1. Ag₃SbSe₂S₂ in #5: r²SCAN+rVV10 (remark: another defect is cheaper) energy of the cheapest swap of two unlike atoms 2.18 eV
2. Ag3TaTe4 in P-43m, elements: metals: r²SCAN+rVV10 (remark: another defect is cheaper) energy of the cheapest swap of two unlike atoms 2.52 eV